Nb5TiC3 in R3 was studied in HSE06, where its theoretical E_g equals 0.00 eV.

EuLiFr2I6 in Fm-3m was studied in HSE06, where its theoretical E_g equals 0.28 eV.

Within optB88-vdW, Pt2ZrS2Te4 in P3m1 ((0001)-plane biaxial strain: +2.25%, cell clamped out of plane) is found to have a theoretical E_g of 0.00 eV.

Within r2SCAN+rVV10, AgAsSe2 in Cm (spin polarization neglected) is found to have a theoretical E_g of 0.00 eV. Measurements on AgAsSe2 (rocksalt (B1), Fm-3m) find a band gap of 0.9 eV.

Within PBE0, cesium silver bismuth chloride double perovskite (-1.6% biaxial strain parallel to (001)) is found to have a theoretical E_g of 3.42 eV. Measurements on unstrained Cs2AgBiCl6 (double perovskite, Fm-3m) find a band gap of 2.77 eV.

Within r2SCANh, Ag4LiF5 in I4/m is found to have a theoretical E_g of 1.39 eV.

Within HSE06, Al4InP3As2 in Imm2 (-3.6% biaxial strain parallel to (001)) is found to have a theoretical E_g of 1.84 eV.

Within G0W0 with spin-orbit coupling, C2Te2F6 in P21/c is found to have a theoretical E_g of 5.01 eV.

Within HSE06, CuMn2O4 (copper manganite) in I4_1/amd is found to have a theoretical E_g of 0.75 eV.

Within BEEF-vdW, Mg2SrBaSi2 in P4mm (-3.6% strain along [100], no Poisson relaxation) is found to have a theoretical E_g of 0.00 eV.

La4HfZrO10 in Amm2 was studied in vdW-DF-cx, where its theoretical E_g equals 3.66 eV.

Within MS2, ordered Mo0.125W0.875 in P4/mmm is found to have a theoretical E_g of 0.00 eV.